Computed values

| crystal | symmetry | case | method | result |
|---|---|---|---|---|
| Hg1 Mn3 S2 Te2 | R3m | on the lattice of HgZn3S2Te2 | optB88-vdW | calculated VBM–CBM gap 0.00 eV |
| Mg1 Te1 | R3m | - | r²SCAN | ordinary index of refraction no (E ⊥ c) 2.224; refractive index nc (E ∥ c) 2.236 |